Computed values

DFT-PBEsol run on trigonal GaBPAs (space group #156) finished: unit cell volume = 66.60 Å³, number of atoms in the cell = 4
DFT-PBEsol run on monoclinic intermetallic Sc4Au2HgAl (space group #12) finished: unit cell volume (16 atoms) = 312.0 Å³, volume per atom = 19.50 Å³
DFT-HSE06 run on tetragonal copper aluminum tin phosphide CuAlSn2P4 (space group #121) finished: unit cell volume = 352.8 Å³, number of formula units Z = 2
r²SCANh run on triclinic Ga16Cu15LiTe16S16 (space group #1) finished: unit cell volume (64 atoms) = 1451 Å³, volume per atom = 22.67 Å³
DFT-r2SCAN run on Ba3SrAl8 (space group R3m) finished: unit cell volume (hexagonal axes) = 904.3 Å³, number of atoms in the cell = 36
DFT-r2SCAN run on rhombohedral intermetallic Mg2CuAu4Sn (space group #166) finished: unit cell volume (hexagonal axes) = 421.2 Å³, number of atoms in the cell = 24
DFT-r2SCAN run on cubic intermetallic Li2MgAl (space group #225) finished: unit cell volume (16 atoms) = 274.2 Å³
PET-MAD-S 1.6 (machine-learned potential) run on Ag2FI (space group R-3m) (remark: doubtful: it relaxed to a cell whose proportions differ from the given one's by over 8%) finished: unit cell volume (hexagonal axes, 12 atoms) = 246.0 Å³
DFT-PBEsol run on rhombohedral intermetallic Ag2Zn3Al3 (space group #155) finished: unit cell volume (hexagonal axes) = 374.5 Å³, number of atoms in the cell = 24, volume per atom = 15.60 Å³
DFT-r2SCAN run on tetragonal intermetallic VCu3Au12 (space group #123) finished: unit cell volume (Z = 1) = 261.8 Å³
DFT-r2SCAN run on orthorhombic intermetallic BaCa2Sn3 (space group #63) finished: unit cell volume (Z = 4) = 802.1 Å³, volume per atom = 33.42 Å³
DFT-PBEsol run on orthorhombic intermetallic Zr4Zn6Al3Sn3 (space group #69) finished: unit cell volume = 1121 Å³, number of atoms in the cell = 64